Computed values

We ran HSE on NaCl-type HgPo and found that its unit cell volume is 241.8 Å³, its number of atoms in the cell is 8 and its volume per atom is 30.22 Å³. We ran vdW-DF3-opt1 on ZrTeSeCl$_2$ (Cm, no. 8) and found that its unit cell volume (20 atoms) is 503.4 Å³. When PtGeNi$_2$Si$_4$ (P2/m, no. 10) is calculated with SevenNet-l3i5 (machine-learned potential), the volume of the conventional unit cell (8 atoms) is 117.0 Å³. When the Li-Sc-Al compound Li$_3$Sc$_2$Al$_{15}$ (R$\bar{3}$m, no. 166) is calculated with r²SCAN, the conventional cell volume (hexagonal axes, 60 atoms) is 994.2 Å³.